At the PBEsol+DMFT level, Co₃Ni₃GeSi₅ [Pmm2] shows a Sommerfeld coefficient γ of 31.07 mJ/(mol K²).